[PET-OMat-S (machine-learned potential)] AuGaSe2 in P4_2/m: volume of the unit cell = 277.2 Å³, number of atoms in the cell = 8
[rVV10] Si2H6O2S in Cmcm (remark: doubtful: two programs disagree under rVV10): volume of the unit cell (44 atoms) = 579.4 Å³, volume per atom = 13.17 Å³
[PET-OMat-S (machine-learned potential)] RbCsMgCl4 in I4mm: volume of the unit cell (14 atoms) = 439.7 Å³, volume per atom = 31.41 Å³
[PBEsol] Cu2CoSnS4 in I-42m (remark: not the ground state): volume of the unit cell = 298.5 Å³, number of formula units Z = 2, volume per atom = 18.65 Å³
[r2SCAN] Mg3Cd2ZnS6 in P3m1: volume of the unit cell (Z = 1) = 276.1 Å³
[PBE] CoPdGa in Pnma: volume of the unit cell (Z = 4) = 161.9 Å³, volume per atom = 13.49 Å³
[PET-OMat-S (machine-learned potential)] TiSiC2 in R3m: volume of the unit cell (hexagonal axes, Z = 3) = 143.2 Å³
[r2SCAN] Ti4Ru in I4/m: volume of the unit cell = 160.2 Å³, number of atoms in the cell = 10
[r2SCAN+rVV10] NaBi2InS4 in Imma: volume of the unit cell = 783.7 Å³, number of atoms in the cell = 32
[LDA] Pb3Cd2S2Se3 in R3m: volume of the unit cell (hexagonal axes, 30 atoms) = 718.0 Å³
[LDA] Li2PdH4 in I4/mmm: volume of the unit cell = 121.7 Å³, number of formula units Z = 2
[r2SCAN+rVV10] ordered Ti0.5Hf0.5SeTe in Pm: volume of the unit cell (6 atoms) = 158.9 Å³
[PET-OMAD-S (machine-learned potential)] Ge2C in P-3m1: volume of the unit cell = 100.4 Å³, number of formula units Z = 2
[WC] KScMg2F8 in Cm: volume of the unit cell = 313.5 Å³, number of atoms in the cell = 24, volume per atom = 13.06 Å³
[rVV10] C10H6I2N2O4 in P-1: volume of the unit cell (24 atoms) = 314.1 Å³, volume per atom = 13.09 Å³
[HSE06] LiFe2IO6 in R3: volume of the unit cell (hexagonal axes) = 345.0 Å³, number of formula units Z = 3
[PBEsol+D3] β-cristobalite-type GeO2 in I-42d: volume of the unit cell (Z = 4) = 180.4 Å³
[PBEsol] Fe7Ga4Al20 in Pm-3: volume of the unit cell = 431.8 Å³, number of atoms in the cell = 31
[rev-vdW-DF2] orthorhombic Ca2Ge: volume of the unit cell = 326.4 Å³, number of atoms in the cell = 12
[PBEsol] AgCu3 in P4/mmm: volume of the unit cell = 50.86 Å³, number of atoms in the cell = 4, volume per atom = 12.71 Å³
[MACE-MPA-0 (machine-learned potential)] V6IrNi in Pm-3: volume of the unit cell (Z = 1) = 105.0 Å³
[r2SCAN] SrCuSb2 in P4/nmm: volume of the unit cell (8 atoms) = 211.8 Å³
[PBEsol] CoGe2 in C2/m: volume of the unit cell (12 atoms) = 168.9 Å³
[r2SCAN] Ru2NbIn in Fm-3m: volume of the unit cell (Z = 4) = 254.9 Å³
[r2SCAN+rVV10] Y10Bi3Te3 in P-62m: volume of the unit cell = 445.3 Å³, number of atoms in the cell = 16
[WC] ordered Zr0.75Ti0.25O2 in Cmmm: volume of the unit cell (24 atoms) = 291.7 Å³
[WC] ordered HfCuGe0.5Si0.5Sb in P-4m2: volume of the unit cell (8 atoms) = 144.6 Å³
[MACE-MPA-0 (machine-learned potential)] ordered AlP0.5As0.5 in Cm: volume of the unit cell = 351.1 Å³, number of atoms in the cell = 16
[PBE] Si2GeP4 in P2_1/m: volume of the unit cell = 317.4 Å³, number of atoms in the cell = 14, volume per atom = 22.67 Å³
[r2SCAN+rVV10] Y3NTe3 in Imm2: volume of the unit cell (Z = 2) = 437.8 Å³
[r2SCAN+rVV10] Rb2KPuCl6 in P2_1/c: volume of the unit cell (20 atoms) = 654.6 Å³
[HSE06] KGaGeSeS3 in P1: volume of the unit cell = 191.6 Å³, number of formula units Z = 1, volume per atom = 27.37 Å³